First-principles data

[r2SCAN] Au6MnTi (C2/m): formation energy = -0.27 eV per atom
[r2SCAN] Al12CaSi4O27 (P-3): Vzz(Ca) = -5.22 ×10²¹ V/m², EFG asymmetry (Ca) = 0.00, magnitude of CQ(Ca) = 5.15 MHz, highest Ca NQR frequency = 1.10 MHz
[r2SCAN with HSE06 band edges] CdGeN2 (I-42d), N_{Ge} defect, assuming phase equilibrium with the bulk decomposition products: formation energy at the VBM for charge state +1 = 5.18 eV, formation energy at the VBM for charge state 0 = 6.91 eV, formation energy at the VBM for charge state -1 = 9.62 eV
[r2SCAN] AgRh2Sc3 (P4/mmm): bulk modulus K = 119 GPa
[r2SCAN] MoTi8Si2 (C2/m): volume per atom = 16.3 Å³/atom
[rSCAN] Pt6NiFe (I4/mmm) (remark: doubtful: it includes the strain energy of another functional's geometry): formation energy = -0.20 eV per atom
[HSE06 with spin–orbit coupling] Cu2Nb8O21 (C2/m), holes (remark: The holes are so heavy that they may hop rather than move in bands, which the calculation assumes): S (900 K, doping 1e+18 cm⁻³) = 812 μV K⁻¹, S (900 K, doping 1e+19 cm⁻³) = 613 μV K⁻¹, S (900 K, doping 1e+20 cm⁻³) = 414 μV K⁻¹, S (900 K, doping 1e+21 cm⁻³) = 210 μV K⁻¹
[r2SCAN+rVV10] ThNa4S4 (C2/m): E_hull = 49 meV/atom, E_coh = 4.23 eV per atom, theoretical density = 3.18 g/cm^3, DFT+SOC formation energy = -1.649 eV per atom
[r2SCAN+rVV10] VS2/monolayer ZrSe2: rigid work of separation = 0.278 J m⁻², equilibrium interlayer distance deq = 3.288 Å, work function Φ of the contact = 5.681 eV, sheet-induced vacuum level shift = -0.113 eV
[r2SCAN+rVV10] amorphous Si82Na12Ca6 oxide (remark: a learned potential made the glass): average BEC of Ca = 2.28 e, average BEC of Na = 1.09 e, average BEC of O = -1.62 e, average BEC of Si = 3.16 e
[r2SCAN] Ta2O9Se2 (P21/c): electron density-of-states effective mass = 9.8 m0, conduction-band effective DOS at 300 K = 7.6e+20 per cm³, energy of the next conduction band above the lowest one = 0.00 eV, mh = 11 m0, m*_DOS,h = 16 m0, effective valence band density of states (300 K) = 1.6e+21 per cm³
[r2SCAN+SOC] HfZr2AlN (Cmcm): D(E) averaged from about 0.4 eV below to about 0.4 eV above EF = 0.520 states/eV per atom